First-principles data

Ti2AuAg3 in No. 99
functional: HSEsol
remark: another spin order may be lower
magnetic moment per formula unit: 1.10 μB

MgCd3Te4 in P-43m
functional: r2SCAN+rVV10
magnetic moment per formula unit: 0.00 μB

K2TcBr6 in No. 225
functional: r²SCAN
magnetic moment per formula unit: 0.00 μB

Cd3Zn6Al2S11 in No. 157
functional: r2SCAN+rVV10
magnetic moment per formula unit: 0.00 μB

Y3TaCo8 in No. 160
functional: r²SCAN
remark: another spin order may be lower
magnetic moment per formula unit: 7.54 μB

Fe5Si in No. 189
functional: vdW-DF-C09
remark: another spin order may be lower
magnetic moment per formula unit: 4.29 μB

orthorhombic YFeO3 in No. 62
functional: RPBE
remark: in its own antiferromagnetic order
magnetic moment per formula unit: 0.00 μB

scheelite-type EuMoO4
functional: HLE17
magnetic moment per formula unit: 7.00 μB

Ni3Ge2 in No. 187
functional: r²SCAN
magnetic moment per formula unit: 0.00 μB

Hf5Ti2Sn2N6 in No. 164
functional: r²SCAN
magnetic moment per formula unit: 0.00 μB

FePt2Au in No. 123
functional: GGA-PBEsol
magnetic moment per formula unit: 3.54 μB

LaCo2B2C in No. 139
functional: r²SCAN
magnetic moment per formula unit: 0.00 μB

TbTiVN4 in R3m
functional: r²SCAN
remark: 4f moments left out
magnetic moment per formula unit: 0.00 μB

Y7NiPd2 in No. 36
functional: r²SCAN
magnetic moment per formula unit: 2.32 μB

TiNbCo4 in No. 160
functional: r²SCAN
remark: doubtful; another spin order may be lower
magnetic moment per formula unit: 5.30 μB

SrCe3Ti4O12 in Pm
functional: r2SCAN+U
magnetic moment per formula unit: 6.0 μB

ScNb2Mn3 in No. 123
functional: GGA-PBEsol
magnetic moment per formula unit: 1.21 μB

TiFe6Ge6 in No. 191
functional: r²SCAN
magnetic moment per formula unit: 0.00 μB

Pr5Ir2O12 in No. 12
functional: r²SCAN
remark: 4f moments left out
magnetic moment per formula unit: 0.00 μB

La3Y2Si5 in No. 38
functional: r²SCAN
remark: the magnetic order is undecided
magnetic moment per formula unit: 0.18 μB

NbRh3 in No. 194
functional: GGA-PBE
magnetic moment per formula unit: 0.00 μB

NaCaSbTe3 in No. 161
functional: r²SCAN
magnetic moment per formula unit: 0.00 μB

AgHgScI6 in No. 149
functional: r2SCAN+rVV10
magnetic moment per formula unit: 0.00 μB

Co2AgSn in No. 123
functional: GGA-PBEsol
remark: another spin order may be lower
magnetic moment per formula unit: 1.2 μB

cubic K2ReBr6 in No. 225
functional: AM05
remark: not the ground state
magnetic moment per formula unit: 3.00 μB

SrPtIn2 in No. 63
functional: r²SCAN
magnetic moment per formula unit: 0.00 μB

YInSe3 in No. 160
functional: r²SCAN
magnetic moment per formula unit: 0.00 μB

YbVO4 in I41/amd
functional: GGA-PBEsol
remark: doubtful
magnetic moment per formula unit: 1.00 μB

Rh9Sb10 in No. 12
functional: GGA-PBE
magnetic moment per formula unit: 0.00 μB

HfMn4As2 in No. 136
functional: HSE
remark: doubtful; another spin order may be lower
magnetic moment per formula unit: 12.78 μB

Cs2UI5Br in No. 107
functional: HSE
remark: another spin order may be lower
magnetic moment per formula unit: 2.00 μB

Ba2HgAs2 in No. 59
functional: r²SCAN
magnetic moment per formula unit: 0.00 μB